Calculated properties

Q: What does r2SCAN give for ZnGeAsP (space group No. 160) (T/K = 300)?
A: The median heat-carrier MFP is 160 nm, the median vg (heat carriers) is 2.5 km s⁻¹ and the median heat-carrier lifetime is 64 ps.

Task: estimate the r2SCAN result for intermetallic V4Mn3Ir (space group No. 47).
Answer: Ir atomic magnetic moment μ(Ir) 0.24 μB

Q: What does r2SCAN+rVV10 give for K2AtBr (space group No. 166)?
A: The mh* (ab plane) is 1.6 m0 and the hole mass parallel to the c-axis is 34 m0.

Task: estimate the HSE06 result for the (10-1) facet of Sc2(SeO3)(SeO4)(TeO3) (space group No. 14) (half a layer of O termination above O, O, half a layer of O, 2 O, SeTe, O, Sc2O2, Se2O2, Sc2O2, O, SeTe, 2 O and 2 O, from the bulk band edges).
Answer: surface EA 3.07 eV

Task: estimate the r2SCAN+rVV10 result for cubic TiN(100)/hexagonal WSe2(0001) (remark: this method failed a lab check: work of separation).
Answer: work of separation 0.702 J m-2

Task: estimate the r2SCAN result for the lithium lanthanum telluride LiLaTe2 (space group No. 164).
Answer: ΔEf -1.59 eV/atom

Q: What does PBEsol+U give for the silver chromium oxide AgCrO4 (space group No. 63) (remark: has imaginary modes)?
A: The ε∞ is 13.3, the index of refraction (n) is 3.64, the birefringence is 1.509, the electronic zero-frequency reflectivity R(0) is 0.324, the electronic polarizability is 16.5 Å³ per formula unit and the largest ωLO among the polar modes is 929 cm-1.

Q: What does r2SCAN give for intermetallic V4W4Cr (space group No. 139)?
A: The elastic modulus c11 is 407 GPa, the elastic modulus c12 is 184 GPa, the elastic modulus c13 is 180 GPa, the elastic modulus c33 is 410 GPa, the elastic modulus c44 is 55.4 GPa and the elastic modulus c66 is 46.2 GPa.

Q: What does PET-OMAD-S (machine-learned potential) give for Pb6SSe3Te2 (space group No. 12)?
A: The modulus of rigidity (Hill average) is 21.49 GPa, the Young's modulus (Voigt–Reuss–Hill average) is 55.84 GPa, the Hill-averaged Poisson ratio is 0.299, the longitudinal wave speed cL in a polycrystal is 3.016 km s⁻¹, the speed of sound (shear waves, polycrystal) is 1.614 km s⁻¹ and the Debye temperature from elastic constants is 173.4 K.

Q: What does r2SCAN+U give for AlW2MoO8 (space group P2/c)?
A: The net magnetic moment μ is 0.00 μ_B/atom.

Task: estimate the r2SCAN+rVV10 result for beta-bismuth(I) iodide (space group No. 12).
Answer: bulk/shear modulus ratio 2.15, compressional wave velocity 1.96 km s⁻¹, transverse elastic wave velocity vt 1.05 km s⁻¹, average sound velocity 1.17 km s⁻¹, TD 102 K and theoretical minimum κL 0.19 W/m·K

Q: What does r2SCAN+rVV10 give for Ga(010) bonded to YF3(111) (β-YF3 structure) (remark: this method failed a lab check: a work of adhesion's change between two substrates)?
A: The work of separation is 0.41 J m-2, the work of adhesion (capped at twice the metal surface energy) is 0.41 J m-2 and the contact angle θ is 134 deg.

Q: What does r2SCAN give for ordered ZnSe0.8Te0.2 (space group No. 119) (-1% (100) biaxial strain)?
A: The calculated smallest valence-to-conduction band gap at the same k-point is 1.568 eV.

Q: What does r2SCAN+rVV10 give for the lithium bismuth tin selenide LiBiSn2Se4 (space group No. 10)?
A: The electronic DOS at the Fermi energy is 0.031 per eV per atom.

Task: estimate the r2SCAN+U result for the strontium vanadium oxide SrVO3 (space group No. 2).
Answer: average Bader volume of Sr 17.7 Å^3, average Bader volume of V 7.6 Å^3 and average Bader volume of O 15.6 Å^3

Q: What does r2SCAN give for PdPt2 (space group I4/mmm)?
A: The TC is 37 K, the mean-field estimate of the ordering temperature is 43 K, the θCW is 43 K and the energy width of the spin-wave spectrum is 76 meV.